BaSr2WO6 (I-4); r²SCAN; cell volume (20 atoms) 305.6 Å³
MoRuIrO6 (P3m1); PBEsol; cell volume (Z = 1) 85.82 Å³
CoNiTe2O2 (P4mm); r²SCAN (remark: doubtful); cell volume (Z = 1) 107.2 Å³; volume per atom 17.87 Å³
TlMgBi (P4/nmm); PBEsol; cell volume 177.2 Å³; number of formula units Z 2; volume per atom 29.54 Å³
MgWRu2 (P4/mmm); PET-OMat-S (machine-learned potential); cell volume (4 atoms) 60.77 Å³
Sn2HgS3 (I4/mmm); SCAN+rVV10; cell volume 274.9 Å³; number of formula units Z 2
SrCaHf3O8 (Cm); PBEsol; cell volume (Z = 2) 374.6 Å³; volume per atom 14.41 Å³
C8H20I4N2O2Pb (C2/c); r2SCAN+rVV10; cell volume (Z = 4) 1862 Å³
KNaTe (Pnma); MACE-MPA-0 (machine-learned potential); cell volume 411.4 Å³; number of formula units Z 4
BaAl2ZrO6 (R32); PBE; cell volume (hexagonal axes) 333.7 Å³; number of atoms in the cell 30
Pb2Zn3S2Se3 (Imm2); HSE06; cell volume (20 atoms) 542.0 Å³; volume per atom 27.10 Å³
Ge4Si5C3 (P3m1); PBE+D3(BJ); cell volume 202.9 Å³; number of formula units Z 1
chalcopyrite silver aluminum sulfide; r²SCAN; cell volume 339.7 Å³; number of atoms in the cell 16
KTiZrSnO6 (Cm); MACE-MPA-0 (machine-learned potential); cell volume 419.7 Å³; number of atoms in the cell 20
Ba2Cu2In (Immm); HSE06 (remark: doubtful: this method may have relaxed the cell to another structure than the given one); cell volume (Z = 2) 305.5 Å³
CaMgGe (P4/nmm); r²SCAN; cell volume (6 atoms) 141.5 Å³; volume per atom 23.58 Å³